DFT results

Al3Au4ScLa2 (P-4m2, #115) by r2SCAN -> Sc quadrupolar coupling magnitude 21.8 MHz, highest zero-field quadrupole resonance frequency of the Sc nuclei 4.68 MHz
film of tetragonal ZnSnP2(110) on tetragonal CuInSe2(110) by r²SCAN+rVV10 with dielectric-dependent hybrid r²SCAN band edges (remark: not checked against measurements) -> ΔE_v (ZnSnP2 relative to CuInSe2) -0.10 eV, ΔE_c (ZnSnP2 relative to CuInSe2) 0.90 eV
Sn3Pt12V (P4/mmm, #123) by r2SCAN -> spontaneous magnetization 0.058 T, degree of spin polarisation at the Fermi energy 16 %
Ba2GaSnS5 (Cmc21) by r²SCAN+rVV10 -> incompressibility 48 GPa
PbC4NH5S2 (P-1, #2), n-type conduction by HSE06 + SOC -> thermopower at room temperature for a doping level of 1e+18 cm⁻³ -652 uV/K, thermopower at room temperature for a doping level of 1e+19 cm⁻³ -454 uV/K, thermopower at room temperature for a doping level of 1e+20 cm⁻³ -260 uV/K, thermopower at room temperature for a doping level of 1e+21 cm⁻³ -93 uV/K
W2Pb2S3Se5 (P3m1, #156) by HSE06 -> theoretical band gap 0.00 eV
PtY4SeS2 (P2/m, #10) by r2SCAN -> σ_abs/V for a small spherical nanoparticle in water at λ = 400–700 nm 23 μm²/μm³, σ_abs/V for a small spherical nanoparticle in water at λ = 700–1350 nm 14 μm²/μm³
ZnIr2Mg3Si2 (P3m1, #156) by r2SCAN -> Ir–Si nearest-neighbor distance 2.39 Å, Mg–Zn nearest-neighbor distance 2.72 Å, Mg–Ir nearest-neighbor distance 2.75 Å, Mg–Si nearest-neighbor distance 2.79 Å
PdCoMgO4 (Imma, #74), absolute temperature 600 K by r²SCAN+U -> phonon frequency below which 50% of the heat is carried 71 1/cm, phonon frequency below which 90% of the heat is carried 172 1/cm
GaAl3BAs5 (R3m), R3m order with 29% unlike pairs by HSE06 -> ΔE relative to the R3m ordered structure (14% unlike pairs) 6.927 meV/atom
BiCaKCl6 (P-31c, #163) by r²SCAN+rVV10 -> K 3p electron count per atom (filled states) 6.0, VBM-referenced center of mass of the occupied K 3p partial DOS -11.28 eV, Bi 6s electron count per atom (filled states) 2.0, VBM-referenced center of mass of the occupied Bi 6s partial DOS -8.53 eV, Bi 6p electron count per atom (filled states) 1.8, Cl 3p electron count per atom (filled states) 5.6
Zn2Ir (Fm-3m, #225) by r2SCAN (remark: doubtful: two programs disagree under PBEsol) -> mass per unit volume 10.80 g/cm3
Ho2Si4CN6 (P21/c, #14), holmium-site vanadium, Wyckoff position 4e at (0.16, 0.09, 0.42) by r²SCAN with HSE06 band edges -> full width at half maximum of the emission band at room temperature for hole capture at charge -1 0.56 eV
non-crystalline Si33.6Sr7.9O25.8N32.8 by r²SCAN+rVV10 (remark: a learned potential made the glass) -> harmonic vibrational heat capacity per unit mass at 100 K 0.205 kJ/(kg K), harmonic vibrational heat capacity per unit mass at 150 K 0.328 kJ/(kg K), harmonic vibrational heat capacity per unit mass at 200 K 0.435 kJ/(kg K), harmonic vibrational heat capacity per unit mass at 250 K 0.527 kJ/(kg K), harmonic vibrational heat capacity per unit mass at room temperature 0.604 kJ/(kg K), harmonic vibrational heat capacity per unit mass at 400 K 0.718 kJ/(kg K)
PtYF7 (P21/c, #14) by r2SCAN -> r2SCAN band gap before spin-orbit correction 2.96 eV
Fe3Rb5O6 (I-42d, #122) by r²SCAN+U shifted to the HSE06 gap -> real part of the refractive index at 589 nm with the electric field perpendicular to c 1.87, real part of the refractive index for E ∥ c at 589 nm 1.89
YBaLiBr6 (P-31c, #163) by r²SCAN+rVV10 -> hull distance 38 meV/atom, cohesive energy E_c 4.04 eV/atom, mass per unit volume 3.92 g/cm3
FeLaC2 (Amm2, #38) by r2SCAN -> magnetization M 0.00 Bohr magnetons per atom
Ta2Ca4O9 (Pbcn, #60) by r2SCAN -> tantalum electric field gradient (V_zz) 14.0 ×10²¹ V/m², asymmetry parameter of the electric field gradient at Ta 0.43, Ta quadrupolar coupling magnitude 1072 MHz, highest zero-field quadrupole resonance frequency of the Ta nuclei 225 MHz
Cd3AsIBr2 (Pm) by r²SCAN+rVV10 shifted to the HSE06 gap -> refractive index along a* (λ = 589 nm) 2.52, refractive index n_b at 589 nm 2.54, real part of the refractive index for E ∥ c at 589 nm 2.59
CdLi2SiTe4 (C2/m, #12) by HSE06+D3 -> formation energy -0.49 eV/atom
SrGa2Ge2 (Pnma) by r2SCAN -> free-carrier plasma frequency 2.00 eV, v_F,rms 5.25 ×10⁵ m/s, ρλ 68.7 ×10⁻¹⁶ Ω m², lowest free-carrier plasma energy 1.36 eV, ω_p,max 2.73 eV, ρ_0λ along the best axis 40.9 ×10⁻¹⁶ Ω m²
BiSrO2I (Cmcm, #63), n-type conduction by HSE06 + SOC -> thermopower at 900 K for a doping level of 1e+18 cm⁻³ -681 uV/K, thermopower at 900 K for a doping level of 1e+19 cm⁻³ -482 uV/K, thermopower at 900 K for a doping level of 1e+20 cm⁻³ -285 uV/K, thermopower at 900 K for a doping level of 1e+21 cm⁻³ -102 uV/K
vertical ZrSSe/WSi2N4 heterostructure of monolayers by r²SCAN+rVV10 -> areal binding energy 16.71 meV/Å², interlayer distance 3.378 Å, interface dipole 0.14 eV